Computed values

[r²SCAN+rVV10] VLi₃O₄ [I4̄2m]: cell volume = 165.8 Å³, number of formula units Z = 2
[PBEsol] KLaS2 [R-3m]: unit cell volume (hexagonal axes) = 338.1 Å³, number of atoms in the cell = 12, volume per atom = 28.17 Å³